Calculated properties

* KLiZnTe2 (I-4m2): HSE06 volume of the conventional unit cell (10 atoms) 290.0 Å³
* C2 La6 Si1 Zn1 (P4/mmm, No. 123): PBE+D3 volume of the conventional unit cell (Z = 1) 271.7 Å³
* AgBiOCl2 (Cmcm): r2SCAN+D3(BJ) volume of the conventional unit cell 418.0 Å³, number of formula units Z 4
* S2 Zr1 (I41/amd, No. 141): GFN1-xTB (tight binding) (remark: doubtful: it relaxed to a cell whose proportions differ from the given one's by over 8%) volume of the conventional unit cell 287.7 Å³, number of formula units Z 4, volume per atom 23.97 Å³